First-principles data

## BiSI in C2/m
rev-vdW-DF2 results
volume of the unit cell (12 atoms): 375.6 Å³

## HgCd4Te5 in R3m
DFT-LDA results
conventional cell volume (hexagonal axes): 1009 Å³
number of formula units Z: 3

## C16TeS2 in P-1
r2SCAN+rVV10 results
volume of the conventional unit cell (38 atoms): 486.4 Å³

## Pr6N3S4Cl in Pnma
r2SCAN meta-GGA results
unit-cell volume (Z = 4): 1296 Å³
volume per atom: 23.15 Å³